Within HSEsol, zincblende BAs is found to have a unit cell volume of 107.0 Å³ and a number of atoms in the cell of 8.

Bi2MnTe4 in #166 was studied in B3LYP (remark: it relaxed far from the starting structure), where its unit cell volume (hexagonal axes, 21 atoms) equals 933.0 Å³.

CoAgSn8 in C222 was studied in vdW-DF-cx, where its unit cell volume equals 485.1 Å³, its number of formula units Z equals 2 and its volume per atom equals 24.25 Å³.

LiBaBi in P-62m was studied in PBE+D3(BJ), where its unit cell volume equals 292.6 Å³ and its number of formula units Z equals 3.

Ge5Si in #119 was studied in DFT (r2SCAN), where its unit cell volume equals 267.8 Å³, its number of atoms in the cell equals 12 and its volume per atom equals 22.32 Å³.

Zr5In3C in #193 was studied in DFT (r2SCAN), where its unit cell volume (18 atoms) equals 368.6 Å³.

Magnéli phase Ti8O15 was studied in DFT (r2SCAN), where its unit cell volume (46 atoms) equals 483.9 Å³.

MnTe6O13 in #148 was studied in r2SCAN+U, where its unit cell volume (hexagonal axes, Z = 6) equals 1777 Å³ and its volume per atom equals 14.81 Å³.

LaAgGaTaO6 in #4 was studied in DFT (r2SCAN), where its unit cell volume (Z = 2) equals 239.2 Å³ and its volume per atom equals 11.96 Å³.

SrCa3Ge2 in #26 was studied in DFT (r2SCAN), where its unit cell volume (12 atoms) equals 350.5 Å³.

Within DFT (LDA), LaPdIn2 in #63 is found to have a unit cell volume (16 atoms) of 356.8 Å³ and a volume per atom of 22.30 Å³.

Within r2SCAN+rVV10, Pt2NiCu3 in #141 is found to have a unit cell volume (24 atoms) of 300.7 Å³.

Within DFT (r2SCAN), Ti3WMo2B4 in #38 is found to have a unit cell volume of 227.4 Å³ and a number of formula units Z of 2.

LaY2GaO6 in P3m1 was studied in DFT-PBEsol, where its unit cell volume (Z = 1) equals 130.6 Å³ and its volume per atom equals 13.06 Å³.

LaRhGa5 in P4/mmm was studied in MS1, where its unit cell volume (Z = 1) equals 134.3 Å³.

Within DFT (r2SCAN), LaLu3Ni4Sn2 in #38 is found to have a unit cell volume of 389.3 Å³ and a number of formula units Z of 2.